Calculated properties

r2SCAN meta-GGA predicts that orthorhombic MoNiSi (Imma) has a total spin moment of 0.00 μB per formula unit. r2SCAN meta-GGA predicts that monoclinic Sc2VPd3 (P2/m) (remark: another spin order may be lower) has a net moment per formula unit of 3.11 μB.